First-principles data

Nb2Mo3Al in R-3m | DFT (PBEsol) | cell volume (hexagonal axes, Z = 3) 294.3 Å³